First-principles data

formula, space group, theory, plasma frequency [eV], root-mean-square Fermi velocity [×10⁵ m/s], product of resistivity and mean free path [×10⁻¹⁶ Ω m²], "ωp,min [eV]", largest principal plasma frequency [eV], resistivity–mean free path product along the best axis [×10⁻¹⁶ Ω m²]
NiFe4Hf5, P4/mmm, DFT-r2SCAN, 3.19, 3.70, 19.4, 2.47, 3.49, 16.6
GaCu2, P-62m, DFT-r2SCAN, 7.08, 9.57, 10.5, 5.88, 7.60, 9.21